Compound	Space group	Theory	Remark	Total magnetization per formula unit [μ_B]
Cu1 O6 V2	P-1	HSE06	the magnetic order is undecided	1.00
Co2 Fe1 Ga1 N1	P4/mmm	r2SCAN	-	0.00
Al5 Mn2 Sc1	I4/mmm	PBEsol	-	0.00
Ga1 O4 Sb1	P-42_1m	r2SCAN	-	0.00
As1 Po2 Si1 Zr2	P-4m2	rev-vdW-DF2	-	0.00
Ag1 Au1 Hg1 S2	P2_1	r2SCAN	-	0.00
Al1 In1 O4 Sr1	Pna2_1	r2SCAN	-	0.00
Cl6 Mn1 Ni1 Rb2	P4/mmm	r2SCANh	-	0.00
Ir1 Mn1 Mo1 Ni1	Pmmm	PBEsol	doubtful; another spin order may be lower	1.45
Pr3Mg	I4/mmm	r2SCAN	4f moments left out	0.00
Ni1 O4 Sr2	Fd-3m	M05	-	4.00
Be3 Mn4 O12 S1 Si3	P-43n	revPBE	in its own antiferromagnetic order	0.00